Simulation summary

| Crystal | Symmetry | Functional | Heat capacity per unit mass at constant volume and 298 K [J g⁻¹ K⁻¹] |
|---|---|---|---|
| Cl1 La1 Te1 | P4/nmm, No. 129 | r²SCAN+rVV10 | 0.239 |
| spinel MgRh2O4 | - | r2SCAN | 0.432 |